Computed values

When Al4As3GaP2 in R3m, #160 is calculated with r2SCAN meta-GGA, the volume of the unit cell (hexagonal axes, 30 atoms) is 655.6 Å³.